[r2SCAN+U] ZnNiScO4 (C2/c): bulk modulus B = 169 GPa
[SevenNet-0 (machine-learned potential)] trigonal Zn2SnGeW2O12 (P-3): bulk modulus B = 171 GPa
[r2SCAN] orthorhombic Zr4AgIn (Cmmm): bulk modulus B = 93 GPa
[r2SCAN+rVV10] orthorhombic europium triiodide (EuI3) (Cmcm): bulk modulus B = 19 GPa
[r2SCAN] orthorhombic Pt2Cu3Zn3 (Pmmm): bulk modulus B = 172 GPa
[r2SCAN+U] monoclinic Sr2LaCuNi2Te2O12 (P21): bulk modulus B = 107 GPa
[r2SCAN] Rb2In3 (I4/mmm): bulk modulus B = 19 GPa
[r2SCAN] monoclinic Cu2InSe3 (Cc): bulk modulus B = 66 GPa